Calculated properties

We ran DFT-r2SCAN on ordered CaAuAs₀.₅P₀.₅ in P3m1, no. 156 (remark: doubtful) and found that its lowest optical-branch frequency at the BZ center (negative for an imaginary mode) is 36.61 cm-1.
We ran MACE-MPA-0 (machine-learned potential) on Sr2RuN2 in I4/mmm and found that its lowest optical-branch frequency at the BZ center (negative for an imaginary mode) is 103.6 cm-1.
We ran PET-OMat-S (machine-learned potential) on CaAu2 in Imma and found that its lowest optical-branch frequency at the BZ center (negative for an imaginary mode) is 37.30 cm-1.
We ran rVV10 on VZr₃Se₈ in R3̄m, no. 166 and found that its lowest optical-branch frequency at the BZ center (negative for an imaginary mode) is 53.42 cm-1.
We ran DFT-r2SCAN on Ta₂K₃SbO₉ in P3̄m1, no. 164 and found that its lowest optical-branch frequency at the BZ center (negative for an imaginary mode) is 158.4 cm-1, its average high-frequency dielectric constant is 4.410, its directionally averaged long-wavelength refractive index is 2.100 and its birefringence Δn (n_e − n_o) is -0.012.
We ran DFT-r2SCAN on GaPd₂Mg in P4/mmm, no. 123 and found that its lowest optical-branch frequency at the BZ center (negative for an imaginary mode) is 112.4 cm-1.
We ran DFT-HSE06 on AgGaTe2O8 in C2/m (remark: doubtful: it relaxed to a cell whose proportions differ from the given one's by over 8%) and found that its lowest optical-branch frequency at the BZ center (negative for an imaginary mode) is 35.32 cm-1.
We ran PET-OMat-S (machine-learned potential) on Al₂PtSr in R3m, no. 160 and found that its lowest optical-branch frequency at the BZ center (negative for an imaginary mode) is 72.69 cm-1.
We ran DFT (LDA) on IrMgSb in F4̄3m, no. 216 and found that its lowest optical-branch frequency at the BZ center (negative for an imaginary mode) is 158.3 cm-1.
When CuAg₂Mo₂ in I4mm, no. 107 (uniaxial strain ε = +2.4% along [001]) is calculated with DFT-r2SCAN, the lowest optical-branch frequency at the BZ center (negative for an imaginary mode) is 71.17 cm-1.
We ran DFT (LDA) on Sc2CH2 in P-3m1 and found that its lowest optical-branch frequency at the BZ center (negative for an imaginary mode) is 226.7 cm-1.
We ran PET-OMat-S (machine-learned potential) on InZnRh₂ in P4/mmm, no. 123 (biaxially strained by -1% in the (110) plane) and found that its lowest optical-branch frequency at the BZ center (negative for an imaginary mode) is 120.4 cm-1.
We ran MACE-MPA-0 (machine-learned potential) on NbZrCO in P4/mmm, no. 123 and found that its lowest optical-branch frequency at the BZ center (negative for an imaginary mode) is 138.5 cm-1.
When NiWTi₂ in Fm3̄m, no. 225 (uniaxial strain ε = +1% along [001]) is calculated with DFT-r2SCAN, the lowest optical-branch frequency at the BZ center (negative for an imaginary mode) is 188.8 cm-1.
We ran DFT-PBEsol on Y₂CaS₃O in Cm, no. 8 and found that its lowest optical-branch frequency at the BZ center (negative for an imaginary mode) is 96.26 cm-1, its average high-frequency dielectric constant is 5.369 and its directionally averaged long-wavelength refractive index is 2.317.
We ran rVV10 on C4N6 in Cmce (at 2 GPa) and found that its lowest optical-branch frequency at the BZ center (negative for an imaginary mode) is 75.13 cm-1.
When La2AuCu in Fm-3m is calculated with MACE-MPA-0 (machine-learned potential), the lowest optical-branch frequency at the BZ center (negative for an imaginary mode) is 39.94 cm-1.
We ran DFT-PBEsol on ordered In₀.₅Al₀.₅P₀.₇₅Sb₀.₂₅ in Amm2, no. 38 and found that its lowest optical-branch frequency at the BZ center (negative for an imaginary mode) is 49.44 cm-1, its lattice thermal conductivity at 300 K, averaged over x, y and z is 16.54 W/(m·K) and its isotropic average of the lattice thermal conductivity tensor at 300 K in the absence of isotopic disorder is 16.64 W/(m·K).
When NaMnCl3 in R-3 (+3% biaxial strain in the (11-20) plane, other dimensions held) is calculated with DFT-PBEsol, the lowest optical-branch frequency at the BZ center (negative for an imaginary mode) is 77.98 cm-1.
When ordered Sn₀.₃Si₀.₇ in I4̄m2, no. 119 (P = 1 GPa) is calculated with PET-OMAD-S (machine-learned potential), the lowest optical-branch frequency at the BZ center (negative for an imaginary mode) is 14.75 cm-1.
We ran DFT-HSE06 on GaMg₂AgO₄ in I4̄2m, no. 121 and found that its lowest optical-branch frequency at the BZ center (negative for an imaginary mode) is 90.58 cm-1.
When CdZnSn2As4 in I-4 is calculated with MACE-MPA-0 (machine-learned potential), the lowest optical-branch frequency at the BZ center (negative for an imaginary mode) is 45.73 cm-1.
We ran DFT-r2SCAN on AuBa₂ in P3̄m1, no. 164 (under +1.5% shear between [112̄0] and [0001]) and found that its lowest optical-branch frequency at the BZ center (negative for an imaginary mode) is 57.45 cm-1.
We ran DFT-r2SCAN on stannite SnZnCu₂S₄ and found that its lowest optical-branch frequency at the BZ center (negative for an imaginary mode) is 75.28 cm-1.